DFT results

Formula	Space group	Theory	Formation energy relative to the convex hull [meV per atom]	Cohesion energy [eV atom⁻¹]	DOS at E<sub>F</sub> [per eV per atom]	Unrenormalized Sommerfeld coefficient γ<sub>0</sub> [mJ/(mol K²)]	Crystallographic density D<sub>x</sub> [g/cm3]	ΔH<sub>f</sub> (incl. SOC) [eV atom⁻¹]
Y-Cu-Bi compound YCuBi₂	P4/nmm	r2SCAN+rVV10	77	3.89	0.29	2.76	9.76	-0.468
Ba<sub>4</sub>RhAu	C2/c	r2SCAN+rVV10	32	3.45	0.55	7.80	5.39	-0.349